trivanadium pentoxide (V₃O₅) in #2 / r2SCAN+U fit to orders / magnon bandwidth from energy mapping: 180 meV / Curie-Weiss temperature from energy mapping: 167 K / mean-field Curie temperature from energy mapping: 225 K / spin-wave stiffness constant from a fit to the energies of magnetic configurations: 62 meV Å²; vs experimental value: V3O5 (monoclinic, high-temperature, C2/c): Curie-Weiss temperature = -256 K (above the 430 K transition)
NdMn₃V₄O₁₂ in #204 / r2SCAN+U fit to orders / magnon bandwidth from energy mapping: 220 meV / Curie-Weiss temperature from energy mapping: 383 K / mean-field Curie temperature from energy mapping: 478 K / spin-wave stiffness constant from a fit to the energies of magnetic configurations: 117 meV Å²